{"compound": "ZrIr", "space_group": "Pm-3m", "method": "MS2", "spin magnetic moment of Ir [Bohr magnetons]": 0.00}